Calculations on ice XI (H$_{2}$O) with r2SCAN+rVV10 yield an electron density of states mass of 0.60 m_e, an effective density of conduction states at 300 K of 1.2e+19 per cm³, a distance to the next conduction band of 2.62 eV, a hole mass of 14 m_e, a hole density of states mass of 20 m_e and an effective density of valence states at 300 K of 2.2e+21 per cm³.